{"compound": "Ca₂ScO₃Cl", "space_group": "P4/nmm, No. 129", "system": "with the lattice vectors of Sr₂ScO₃Cl", "method": "r²SCAN", "frequency of the lowest Γ-point optical mode (negative values denote imaginary frequencies) [1/cm]": -123.0, "mean clamped-ion dielectric constant": 3.454, "static refractive index n(0) averaged over directions": 1.859, "signed birefringence (n_ε − n_ω)": -0.038}
{"compound": "L12 NbRh₃", "system": "biaxial ε_∥ = +1.5%, (110) plane", "method": "PET-OMat-S (machine-learned potential)", "frequency of the lowest Γ-point optical mode (negative values denote imaginary frequencies) [1/cm]": 123.7}
{"compound": "Sb2S2Te", "space_group": "R3m", "method": "SevenNet-0+D3(BJ) (machine-learned potential)", "frequency of the lowest Γ-point optical mode (negative values denote imaginary frequencies) [1/cm]": 43.80}
{"compound": "α-Ga4GeO8", "space_group": "C2/m", "method": "r²SCAN", "frequency of the lowest Γ-point optical mode (negative values denote imaginary frequencies) [1/cm]": 109.9, "mean clamped-ion dielectric constant": 3.620, "static refractive index n(0) averaged over directions": 1.903}
{"compound": "CsRbLi₃Br₅", "space_group": "Cm, No. 8", "method": "r²SCAN", "frequency of the lowest Γ-point optical mode (negative values denote imaginary frequencies) [1/cm]": 33.46}
{"compound": "TiIr₂Ga", "space_group": "Fm3̄m, No. 225", "system": "with the lattice vectors of MnIr₂Ga", "method": "PBEsol", "remark": "doubtful", "frequency of the lowest Γ-point optical mode (negative values denote imaginary frequencies) [1/cm]": 28.39}
{"compound": "Zn2Al2Se5", "space_group": "P-3m1", "method": "rVV10", "frequency of the lowest Γ-point optical mode (negative values denote imaginary frequencies) [1/cm]": -84.85}
{"compound": "SrH₂PbO₂BrCl", "space_group": "Cm, No. 8", "method": "PBEsol", "frequency of the lowest Γ-point optical mode (negative values denote imaginary frequencies) [1/cm]": 50.47, "mean clamped-ion dielectric constant": 3.937, "static refractive index n(0) averaged over directions": 1.984}
{"compound": "PbCr₂O₅", "space_group": "P2₁/m, No. 11", "method": "CHGNet 0.3.0 (machine-learned potential)", "remark": "not the ground state", "frequency of the lowest Γ-point optical mode (negative values denote imaginary frequencies) [1/cm]": 21.30}
{"compound": "Pb6SSe5", "space_group": "C2/m", "system": "-1% biaxial strain in the (100) plane", "method": "PBEsol", "frequency of the lowest Γ-point optical mode (negative values denote imaginary frequencies) [1/cm]": 43.29}
{"compound": "Mg₅ZnO₆", "space_group": "R32, No. 155", "system": "biaxial ε_∥ = +0.5%, (0001) plane", "method": "PBEsol", "frequency of the lowest Γ-point optical mode (negative values denote imaginary frequencies) [1/cm]": 175.6, "average κ_L at room temperature [W/m-K]": 24.54, "κ_lat ⊥ c at room temperature [W/m-K]": 18.31, "lattice contribution to the c-axis thermal conductivity at room temperature [W/m-K]": 36.99, "orientation-averaged phonon thermal conductivity at room temperature for isotopically pure material [W/m-K]": 25.30}
{"compound": "ordered GaP₀.₄Sb₀.₆", "space_group": "I4̄m2, No. 119", "method": "r²SCAN", "frequency of the lowest Γ-point optical mode (negative values denote imaginary frequencies) [1/cm]": 50.74, "average κ_L at room temperature [W/m-K]": 18.54, "κ_lat ⊥ c at room temperature [W/m-K]": 21.23, "orientation-averaged phonon thermal conductivity at room temperature for isotopically pure material [W/m-K]": 18.95}
{"compound": "ordered Hf₀.₇₅Zr₀.₂₅O₂", "space_group": "P4̄3m, No. 215", "method": "LDA", "frequency of the lowest Γ-point optical mode (negative values denote imaginary frequencies) [1/cm]": -88.64}
{"compound": "Ir2In2B", "space_group": "Immm", "system": "at 3 GPa", "method": "r²SCAN", "frequency of the lowest Γ-point optical mode (negative values denote imaginary frequencies) [1/cm]": 80.25}
{"compound": "tetragonal zircon BVO", "space_group": "I4₁/amd, No. 141", "method": "vdW-DF-cx", "frequency of the lowest Γ-point optical mode (negative values denote imaginary frequencies) [1/cm]": 49.97}
{"compound": "Ti2S", "space_group": "P63/mmc", "method": "HSE06", "frequency of the lowest Γ-point optical mode (negative values denote imaginary frequencies) [1/cm]": 125.5}
{"compound": "Au₂Zn", "space_group": "Cmc2₁, No. 36", "method": "PET-OMat-S (machine-learned potential)", "frequency of the lowest Γ-point optical mode (negative values denote imaginary frequencies) [1/cm]": 35.12}
{"compound": "YPd₂Cd", "space_group": "P6₃/mmc, No. 194", "system": "at p = 9 GPa", "method": "CHGNet 0.3.0 (machine-learned potential)", "frequency of the lowest Γ-point optical mode (negative values denote imaginary frequencies) [1/cm]": 44.48}
{"compound": "ZrRuFeGe", "space_group": "F4̄3m, No. 216", "method": "AM05", "frequency of the lowest Γ-point optical mode (negative values denote imaginary frequencies) [1/cm]": 192.7}
{"compound": "ordered CaSe₀.₂₅Te₀.₇₅", "space_group": "Cmmm, No. 65", "method": "LDA", "frequency of the lowest Γ-point optical mode (negative values denote imaginary frequencies) [1/cm]": 60.14}
{"compound": "Rb₃NiH₆", "space_group": "Fm3̄m, No. 225", "method": "r²SCAN", "frequency of the lowest Γ-point optical mode (negative values denote imaginary frequencies) [1/cm]": 77.41}
{"compound": "Ca₄Zr₃PbO₁₂", "space_group": "Im3̄m, No. 229", "method": "BEEF-vdW", "frequency of the lowest Γ-point optical mode (negative values denote imaginary frequencies) [1/cm]": -224.5}
{"compound": "ZnCd₃STe₃", "space_group": "R3m, No. 160", "method": "PBEsol", "frequency of the lowest Γ-point optical mode (negative values denote imaginary frequencies) [1/cm]": 24.35}
{"compound": "Sc2Au2CdCu", "space_group": "I4/mmm", "method": "PET-MAD-S 1.6 (machine-learned potential)", "frequency of the lowest Γ-point optical mode (negative values denote imaginary frequencies) [1/cm]": 32.35}
{"compound": "SrCO3", "space_group": "R3m", "experimental value": "SrCO3 (aragonite type, Pnma): refractive index = 1.62 (average over the principal directions); SrCO3 (strontianite, Pnma): size of the birefringence = 0.15 (single crystal, at 589 nm)", "method": "PBEsol", "frequency of the lowest Γ-point optical mode (negative values denote imaginary frequencies) [1/cm]": 117.5, "mean clamped-ion dielectric constant": 2.908, "static refractive index n(0) averaged over directions": 1.705, "signed birefringence (n_ε − n_ω)": -0.209}
{"compound": "Al₂BNP₂", "space_group": "Cm, No. 8", "system": "with the lattice vectors of Ga₂BNP₂", "method": "PBEsol", "frequency of the lowest Γ-point optical mode (negative values denote imaginary frequencies) [1/cm]": 162.8}
{"compound": "RaFAt", "space_group": "P4/nmm", "method": "PBEsol", "frequency of the lowest Γ-point optical mode (negative values denote imaginary frequencies) [1/cm]": 47.89}
{"compound": "Ba₂Br₅", "space_group": "Ibam, No. 72", "system": "biaxial ε_∥ = -0.75%, (001) plane", "method": "PBEsol", "frequency of the lowest Γ-point optical mode (negative values denote imaginary frequencies) [1/cm]": 43.97}
{"compound": "Ru₂Al₃", "space_group": "I4/mmm, No. 139", "system": "sheared by +2.25% between the [100] and [001] axes", "method": "PBEsol", "frequency of the lowest Γ-point optical mode (negative values denote imaginary frequencies) [1/cm]": 144.1}
{"compound": "SrNiO3", "space_group": "P63mc", "method": "PET-MAD-S 1.6 (machine-learned potential)", "frequency of the lowest Γ-point optical mode (negative values denote imaginary frequencies) [1/cm]": 62.34}
{"compound": "ordered Ta₀.₅Nb₀.₅", "space_group": "P2₁/m, No. 11", "method": "PET-OMat-S (machine-learned potential)", "frequency of the lowest Γ-point optical mode (negative values denote imaginary frequencies) [1/cm]": 83.86}
{"compound": "Ni₂AgAu", "space_group": "P2/m, No. 10", "method": "HSE06", "remark": "doubtful: the cell isn't fully relaxed", "frequency of the lowest Γ-point optical mode (negative values denote imaginary frequencies) [1/cm]": 50.89}